DFT results

Ti2CuZn (space group P4/mmm) / r2SCAN / imaginary part of the interband dielectric function at 0.5 eV: 52 / imaginary part of the interband dielectric function at 0.75 eV: 31 / imaginary part of the interband dielectric function at 1 eV: 22 / imaginary part of the interband dielectric function at 1.25 eV: 15 / imaginary part of the interband dielectric function at 1.5 eV: 14 / imaginary part of the interband dielectric function at 2 eV: 14